WMoC in P3m1, #156 | r2SCAN | directionally averaged resistivity–mean free path product: 7.887 10⁻¹⁶ Ω m² | ρλ perpendicular to the c-axis: 8.946 10⁻¹⁶ Ω m² | ρ0 × λ (∥ c): 6.378 10⁻¹⁶ Ω m² | polycrystalline Poisson's ratio ν (Hill average): 0.277 | longitudinal sound speed in the polycrystalline material: 6.375 km/s | polycrystalline transverse sound velocity: 3.542 km/s
HfWN2 in P-6m2 | PBEsol | directionally averaged resistivity–mean free path product: 43.67 10⁻¹⁶ Ω m² | ρλ perpendicular to the c-axis: 31.85 10⁻¹⁶ Ω m² | ρ0 × λ (∥ c): 169.8 10⁻¹⁶ Ω m² | polycrystalline Poisson's ratio ν (Hill average): 0.232 | longitudinal sound speed in the polycrystalline material: 6.306 km/s | polycrystalline transverse sound velocity: 3.725 km/s
BaAlGe in P6̄m2, #187 | PBEsol | directionally averaged resistivity–mean free path product: 20.45 10⁻¹⁶ Ω m² | ρλ perpendicular to the c-axis: 16.62 10⁻¹⁶ Ω m² | ρ0 × λ (∥ c): 37.88 10⁻¹⁶ Ω m² | polycrystalline Poisson's ratio ν (Hill average): 0.196 | longitudinal sound speed in the polycrystalline material: 4.487 km/s | polycrystalline transverse sound velocity: 2.758 km/s
ordered Hf₀.₅Ti₀.₅N in R3m, #160 | PBEsol | directionally averaged resistivity–mean free path product: 12.78 10⁻¹⁶ Ω m² | ρλ perpendicular to the c-axis: 12.91 10⁻¹⁶ Ω m² | ρ0 × λ (∥ c): 12.54 10⁻¹⁶ Ω m² | polycrystalline Poisson's ratio ν (Hill average): 0.315 | longitudinal sound speed in the polycrystalline material: 6.309 km/s | polycrystalline transverse sound velocity: 3.278 km/s
TaVN in P3m1, #156 | r2SCAN | directionally averaged resistivity–mean free path product: 9.701 10⁻¹⁶ Ω m² | ρλ perpendicular to the c-axis: 10.12 10⁻¹⁶ Ω m² | ρ0 × λ (∥ c): 8.963 10⁻¹⁶ Ω m² | polycrystalline Poisson's ratio ν (Hill average): 0.288 | longitudinal sound speed in the polycrystalline material: 6.248 km/s | polycrystalline transverse sound velocity: 3.412 km/s
VWCN in P3m1 | PBEsol | directionally averaged resistivity–mean free path product: 32.04 10⁻¹⁶ Ω m² | ρλ perpendicular to the c-axis: 30.83 10⁻¹⁶ Ω m² | ρ0 × λ (∥ c): 34.77 10⁻¹⁶ Ω m² | polycrystalline Poisson's ratio ν (Hill average): 0.205 | longitudinal sound speed in the polycrystalline material: 7.972 km/s | polycrystalline transverse sound velocity: 4.857 km/s
AlZrC₂ in R3̄m, #166 | r2SCAN | directionally averaged resistivity–mean free path product: 7.925 10⁻¹⁶ Ω m² | ρλ perpendicular to the c-axis: 7.598 10⁻¹⁶ Ω m² | ρ0 × λ (∥ c): 8.669 10⁻¹⁶ Ω m² | polycrystalline Poisson's ratio ν (Hill average): 0.324 | longitudinal sound speed in the polycrystalline material: 7.801 km/s | polycrystalline transverse sound velocity: 3.977 km/s
IrPtAl₂ in P4/mmm, #123 | PBEsol | directionally averaged resistivity–mean free path product: 12.66 10⁻¹⁶ Ω m² | ρλ perpendicular to the c-axis: 17.73 10⁻¹⁶ Ω m² | ρ0 × λ (∥ c): 8.049 10⁻¹⁶ Ω m² | polycrystalline Poisson's ratio ν (Hill average): 0.318 | longitudinal sound speed in the polycrystalline material: 5.113 km/s | polycrystalline transverse sound velocity: 2.642 km/s
TaNbC in P3m1 | PBEsol | directionally averaged resistivity–mean free path product: 27.68 10⁻¹⁶ Ω m² | ρλ perpendicular to the c-axis: 28.95 10⁻¹⁶ Ω m² | ρ0 × λ (∥ c): 25.46 10⁻¹⁶ Ω m² | polycrystalline Poisson's ratio ν (Hill average): 0.288 | longitudinal sound speed in the polycrystalline material: 6.038 km/s | polycrystalline transverse sound velocity: 3.293 km/s
NbSiC₂ in P4̄m2, #115 | PBEsol | directionally averaged resistivity–mean free path product: 10.00 10⁻¹⁶ Ω m² | ρλ perpendicular to the c-axis: 8.847 10⁻¹⁶ Ω m² | ρ0 × λ (∥ c): 13.53 10⁻¹⁶ Ω m² | polycrystalline Poisson's ratio ν (Hill average): 0.405 | longitudinal sound speed in the polycrystalline material: 7.131 km/s | polycrystalline transverse sound velocity: 2.851 km/s
TaSiC₂ in P3m1, #156 | PBEsol | directionally averaged resistivity–mean free path product: 13.47 10⁻¹⁶ Ω m² | ρλ perpendicular to the c-axis: 14.55 10⁻¹⁶ Ω m² | ρ0 × λ (∥ c): 11.74 10⁻¹⁶ Ω m² | polycrystalline Poisson's ratio ν (Hill average): 0.292 | longitudinal sound speed in the polycrystalline material: 6.555 km/s | polycrystalline transverse sound velocity: 3.551 km/s
BaAlSi in P-6m2 | PBEsol | directionally averaged resistivity–mean free path product: 20.37 10⁻¹⁶ Ω m² | ρλ perpendicular to the c-axis: 16.27 10⁻¹⁶ Ω m² | ρ0 × λ (∥ c): 41.02 10⁻¹⁶ Ω m² | polycrystalline Poisson's ratio ν (Hill average): 0.198 | longitudinal sound speed in the polycrystalline material: 5.117 km/s | polycrystalline transverse sound velocity: 3.140 km/s